First-principles data

[r2SCAN+rVV10] CsYMgSe₃ in No. 63: hole effective mass along the a axis = 0.56 m_0, m_h* (∥ b) = 3.2 m_0, hole effective mass along the c axis = 3.6 m_0
[DFT-r2SCAN] Li₂HgS₂ in No. 12: hole effective mass along the c axis = 0.77 m_0, m_h* (∥ b) = 1.6 m_0, effective mass of holes normal to the (100) plane = 2.2 m_0
[r2SCAN+rVV10] KSe₃ in No. 5: hole effective mass along the a axis = 0.54 m_0, m_h* (∥ b) = 0.89 m_0, hole effective mass m_h* normal to the (001) plane = 1.9 m_0
[DFT-r2SCAN] RbLaTe₂O₈ in No. 15: valence-band hole effective mass at an angle of 8° to c = 3.2 m_0, hole effective mass at 8° from the normal to the bc plane = 10 m_0, m_h* (∥ b) = 17 m_0
[DFT-r2SCAN] Ca₃Tm₂UN₆ in No. 12: m_h* (9° from a) = 3.3 m_0, valence-band hole effective mass at an angle of 9° to the reciprocal axis c* = 4.0 m_0, m_h* (∥ b) = 6.1 m_0
[DFT-r2SCAN] Cs₃GaGe₂O₇ in No. 15: hole effective mass at 17° from the normal to the bc plane = 7.7 m_0, m_h* (∥ b) = 25 m_0, valence-band hole effective mass at an angle of 17° to c = 47 m_0
[r2SCAN+rVV10] Cs2Mg(SCN)4·2H2O in C2/c: m_h* (∥ b) = 15 m_0, m_h* (4° from a) = 15 m_0
[DFT-r2SCAN] Ba6Ti5OS15 in C2221: hole effective mass along the a axis = 0.83 m_0, hole effective mass along the c axis = 2.0 m_0, m_h* (∥ b) = 7.9 m_0
[r2SCAN+rVV10] RbK₂BAs₂ in No. 15: hole effective mass along a direction 12° from [101̄] = 0.70 m_0, m_h* (∥ b) = 1.3 m_0, hole effective mass along a direction 15° from [101] = 2.6 m_0
[r2SCAN+rVV10] Cs3Ho2TmTe6 in C2/m: m_h* (∥ b) = 0.37 m_0, hole effective mass along the a axis = 0.37 m_0, hole effective mass m_h* normal to the (001) plane = 2.8 m_0
[DFT-r2SCAN] Ba₂BiV₃O₁₁ in No. 14: m_h* (∥ b) = 6.5 m_0, m_h* (2° from a) = 14 m_0
[r2SCAN+rVV10] YScH₂Cl₄ in No. 187: basal-plane hole effective mass = 2.7 m_0, hole effective mass along the c axis = 5.5 m_0
[r2SCAN+U] Y₂Mo₂O₇ in No. 88: basal-plane hole effective mass = 1.5 m_0, hole effective mass along the c axis = 4.9 m_0
[r2SCAN+rVV10] TcSe₃O₄ in No. 6: hole effective mass along the c axis = 0.73 m_0, m_h* (∥ b) = 1.3 m_0, effective mass of holes normal to the (100) plane = 40 m_0
[r2SCAN+rVV10] Na3La3PaS8 in R-3m: basal-plane hole effective mass = 41 m_0
[DFT-r2SCAN] K₂AlF₅·H₂O in No. 63: hole effective mass along the a axis = 15 m_0, m_h* (∥ b) = 21 m_0, hole effective mass along the c axis = 34 m_0
[r2SCAN+rVV10] In₆Br₅Cl in No. 71: hole effective mass along the a axis = 0.27 m_0, m_h* (∥ b) = 0.27 m_0, hole effective mass along the c axis = 0.29 m_0
[r2SCAN+rVV10] (NH4)2InF5 in C2/c: m_h* (6° from a) = 4.5 m_0, m_h* (∥ b) = 6.3 m_0, valence-band hole effective mass at an angle of 6° to the reciprocal axis c* = 10 m_0
[DFT-r2SCAN] CsTm₂Cu₃Se₅ in No. 63: hole effective mass along the a axis = 0.71 m_0, hole effective mass along the c axis = 1.1 m_0, m_h* (∥ b) = 2.2 m_0
[r2SCAN+rVV10] C₁₄H₉BrOS in No. 4: m_h* (∥ b) = 4.0 m_0, valence-band hole effective mass at an angle of 3° to c = 26 m_0
[r2SCAN+rVV10] CsRbSiOSeS in No. 12: hole effective mass along a direction 10° from [101̄] = 6.4 m_0, hole effective mass along a direction 17° from [101] = 8.2 m_0, m_h* (∥ b) = 8.3 m_0
[DFT-r2SCAN] Li2AgRhCl6 in R3: basal-plane hole effective mass = 6.5 m_0, hole effective mass along the c axis = 6.2 m_0
[DFT-r2SCAN] SrAgAs in No. 194: basal-plane hole effective mass = 0.13 m_0, hole effective mass along the c axis = 0.83 m_0
[DFT-r2SCAN] YGe₂TaO₈ in No. 119: basal-plane hole effective mass = 2.7 m_0, hole effective mass along the c axis = 4.8 m_0
[DFT-r2SCAN] K₂Pb₂Ti₂O₇ in No. 147: basal-plane hole effective mass = 1.4 m_0, hole effective mass along the c axis = 1.4 m_0
[r2SCAN+rVV10] KTlNbCl₆ in No. 163: basal-plane hole effective mass = 4.5 m_0, hole effective mass along the c axis = 28 m_0
[DFT-r2SCAN] TcO(SO₄) in No. 15: effective mass of holes in the [101] direction = 0.59 m_0, m_h* (∥ b) = 13 m_0, hole effective mass at 28° from the normal to the bc plane = 49 m_0
[DFT-r2SCAN] YbSc₃(BO₃)₄ in No. 2: hole effective mass along a direction 14° from [011] = 2.5 m_0, hole effective mass along a direction 20° from [110] = 3.8 m_0, hole effective mass along a direction 11° from [11̄1] = 7.7 m_0
[DFT-r2SCAN] CuInHfSeS₂ in No. 63: hole effective mass along the a axis = 0.35 m_0, hole effective mass along the c axis = 0.75 m_0, m_h* (∥ b) = 29 m_0
[r2SCAN+U] barium manganite in No. 187: basal-plane hole effective mass = 3.5 m_0, hole effective mass along the c axis = 8.8 m_0
[r2SCAN+U+rVV10] RbFe2AuBr8 in P-1: hole effective mass m_h* at 14° from the b* axis = 4.4 m_0, m_h* (11° from a) = 14 m_0, valence-band hole effective mass at an angle of 3° to the reciprocal axis c* = 48 m_0
[DFT-r2SCAN] CsK(ClO₄)₂ in No. 166: basal-plane hole effective mass = 18 m_0, hole effective mass along the c axis = 15 m_0